Computed values

AgSb2Y in P4/nmm by DFT (r2SCAN) → average interband ε₂ between 800 and 2500 nm 17
La3ScSi2 in Immm by DFT (r2SCAN) → real part of the dielectric function at 633 nm 0.57, imaginary part of the dielectric function at 633 nm 19
Cu3PSe2S2 in Pmn21 by DFT (r2SCAN) → elastic constant C11 120 GPa, elastic constant C12 60.1 GPa, elastic constant C13 42.7 GPa, elastic constant C22 126 GPa, elastic constant C23 50.0 GPa, elastic constant C33 160 GPa
MnS6Ti2 in P-3m1 by r2SCAN+rVV10 → energy above the ground-state hull 1 meV atom⁻¹, E_coh per atom 4.80 eV per atom, calculated density 3.35 g cm⁻³
FeGaMn in I4mm by DFT (r2SCAN) → D(E) averaged from about 0.2 eV below to about 0.2 eV above EF 0.884 states/eV per atom, ⟨vF⟩ 2.736 10⁵ m/s, spin polarisation near the Fermi level -61.75 %, maximum site-projected spin moment 3.533 μB
B2Ir2RhSc in Cmmm by DFT (r2SCAN) → Fermi-level DOS projected onto Sc 3d orbitals (per eV per Sc atom) 0.40, Fermi-level DOS projected onto Rh 4d orbitals (per eV per Rh atom) 0.39, Fermi-level DOS projected onto Ir 5d orbitals (per eV per Ir atom) 0.13, Fermi-level DOS projected onto B 2p orbitals (per eV per B atom) 0.10
LaSc2Zn in P4mm by DFT-PBEsol → formation energy from the elements -0.1 eV per atom
HfSe3(001)/GdAlO3(001) by r2SCAN+rVV10 → ideal work of separation 0.48 J/m², smallest cross-interface atomic separation 3.25 Å, interface dipole Δ -0.56 eV